DFT results

FeNaPO5 (P1, #1) by r2SCAN+U => unit cell volume (16 atoms) 197.1 Å³
SrLi2GeSe4 (I-42m, #121) by DFT-r2SCAN => cell volume V (16 atoms) 388.5 Å³
Mg7CaTe16O40 (P222, #16) by HSEsol => unit-cell volume (64 atoms) 938.2 Å³, volume per atom 14.66 Å³
Pt2Ta5Ti (P-4m2, #115) by DFT-PBEsol => volume of the unit cell 133.4 Å³, number of formula units Z 1, volume per atom 16.67 Å³
MoTa4 (P-1, #2) by AM05 => unit cell volume 85.51 Å³, number of formula units Z 1, volume per atom 17.10 Å³
HfCe2O6 (Immm, #71) by MACE-MPA-0 (machine-learned potential) => cell volume 228.2 Å³, number of atoms in the cell 18
AuFrSe (Cmcm, #63) by DFT (LDA) => unit cell volume 452.7 Å³, number of formula units Z 4
Ta3BN (Cmcm, #63) by DFT-r2SCAN => volume of the unit cell (Z = 4) 250.6 Å³
InPd2Zr (P4/mmm, #123) by DFT-r2SCAN => volume of the unit cell (Z = 1) 73.58 Å³
BiSc2Y2Se3 (Cmmm, #65) by BEEF-vdW => volume of the conventional unit cell 392.2 Å³, number of formula units Z 2
Ag2NiPd3V6 (C2/m, #12) by optPBE-vdW => unit cell volume (24 atoms) 344.5 Å³, volume per atom 14.35 Å³
Sn2NbLa (Cmcm, #63) by DFT-r2SCAN => unit cell volume 874.2 Å³, number of atoms in the cell 32
Ti3S2Se3Te (P3m1, #156) by rVV10 => unit cell volume (Z = 1) 201.5 Å³
LuKCs2H6 (Fm-3m, #225) by DFT-r2SCAN => unit cell volume 856.0 Å³, number of formula units Z 4
PdTi2Zr (P4/mmm, #123) by r2SCAN+rVV10 => volume of the conventional unit cell 70.06 Å³, number of formula units Z 1
SnPd2Te (P2_1/c, #14) by DFT-r2SCAN => volume of the conventional unit cell (Z = 4) 339.4 Å³
ZrTa2MoGe2 (Fmm2) by DFT-r2SCAN => conventional cell volume 410.8 Å³, number of formula units Z 4, volume per atom 17.12 Å³
NaRbGe2H6 (Pm, #6) by PET-OMat-S (machine-learned potential) (remark: doubtful: it relaxed to a cell whose proportions differ from the given one's by over 8%) => unit cell volume 189.1 Å³, number of formula units Z 1
LiAgZnGaAlS5 (P21) by DFT-HSE06 => volume of the conventional unit cell 412.6 Å³, number of formula units Z 2, volume per atom 20.63 Å³
InTaO4 (Cmcm) by DFT-PBE => volume of the unit cell 370.3 Å³, number of atoms in the cell 24
Al3BiO6 (R3, #146) by DFT-PBE => unit cell volume (hexagonal axes, 30 atoms) 309.0 Å³, volume per atom 10.30 Å³
Zr2HfGeO8 (I4/mmm, #139) by DFT-PBEsol => volume of the unit cell (24 atoms) 249.2 Å³
AlPt5Nb2 (Pmmm, #47) by PET-OMat-S (machine-learned potential) => unit cell volume 127.7 Å³, number of formula units Z 1, volume per atom 15.97 Å³
HgSnAs2 (I-42d) by DFT-PBEsol => unit cell volume (Z = 4) 450.0 Å³
ordered Sc0.5Al0.5N (Pmmn, #59) by PET-MAD-S 1.6 (machine-learned potential) => cell volume V 78.38 Å³, number of atoms in the cell 8
α-dysprosium by BLYP => cell volume (2 atoms) 65.74 Å³, volume per atom 32.87 Å³
Mo7Ta (C2/m, #12) by EAM (force field) => volume of the conventional unit cell (Z = 2) 253.7 Å³, volume per atom 15.85 Å³
MnNi4Pt7 (P-1) by DFT-r2SCAN => unit cell volume (Z = 1) 166.1 Å³
Nb2ZrH4 (I4_1/a, #88) by DFT-r2SCAN => unit cell volume (28 atoms) 274.4 Å³
carborundum (P6_3/mmc, #194) by GFN1-xTB (tight binding) => unit cell volume (4 atoms) 69.52 Å³
CdCs6C48 (P2/m, #10) by DFT-PBEsol => unit cell volume (55 atoms) 772.2 Å³
wurtzite InN (P63mc) by PBE+D3(BJ) => conventional cell volume 63.11 Å³, number of formula units Z 2